{"formula": "MgCoCrS₄", "sg": "No. 74", "xc": "r2SCAN and HSE06", "wavenumber of the most intense infrared band [cm⁻¹]": 331, "integrated molar absorption coefficient of the strongest IR band [km/mol]": 371, "sum of infrared (IR) band intensities [km/mol]": 1663, "highest polar LO phonon frequency [cm⁻¹]": 418}
{"formula": "NbVO₄", "sg": "No. 12", "xc": "r2SCAN+U and HSE06", "wavenumber of the most intense infrared band [cm⁻¹]": 473, "integrated molar absorption coefficient of the strongest IR band [km/mol]": 2607, "sum of infrared (IR) band intensities [km/mol]": 8828, "highest polar LO phonon frequency [cm⁻¹]": 964}